DFT results

Crystal, Space group, System, Method, Remark, Defect formation energy [eV]
hafnium carbide (Hf7C3), "R-3m, #166", "neutral Hf monovacancy (VHf) (site 1 of 4), supercell of 30 atoms, under hafnium-rich conditions", DFT-r2SCAN, -, 3.2
yttrium indium oxide (Y3InO), "P63/mmc, #194", "neutral O monovacancy (VO), 30-atom supercell, elemental reference states", DFT (LDA), doubtful: it includes the strain energy of another functional's geometry, 6.6
LaTa3O9, P21/m, "neutral O vacancy, site 2e at 0.08 0.25 0.99, O-rich", DFT-r2SCAN, -, 6.0
Y4AsSe3, "Pm-3m, #221", "neutral As monovacancy (VAs), in the arsenic-rich limit", DFT-r2SCAN, -, 4.1
K2Hf(AsO4)2, P-3, "neutral O vacancy, O-rich", DFT-r2SCAN, -, 2.5
indium tin selenide (In3Sn3Se8), "R-3m, #166", "neutral Sn-on-Se antisite (SnSe) (next to 2 In and 2 Sn), 28-atom supercell, elemental reference states", DFT-r2SCAN, -, 0.3
YTa2Ni9, R-3m, "neutral Ni vacancy (10-fold site), 36-atom cell, from the pure elements", DFT-HSE06, doubtful: it includes the strain energy of another functional's geometry, 1.5
ZrPdIn5, P4/mmm, "neutral Zr-on-Pd antisite, 28-atom cell, from the pure elements", MS-PBEl, doubtful: it includes the strain energy of another functional's geometry, 1.7
Ba2AgPb2AsTe3, "P-6m2, #187", "neutral Ag monovacancy (VAg), in the silver-rich limit", r²SCAN+rVV10, -, 0.5
La2Ir4CuGa3 intermetallic, "P-4m2, #115", "neutral Ga monovacancy (VGa) (4-fold site), 30-atom supercell, elemental reference states", PET-MAD-S 1.6 (machine-learned potential), -, 2.6
LaAl4, I4/mmm, "neutral Al vacancy (5-fold site), 25-atom cell, La-rich", DFT-PBEsol, -, -0.1
Hf6CoGa2, P-62m, "neutral Co vacancy, Co-rich", DFT-r2SCAN, -, 1.5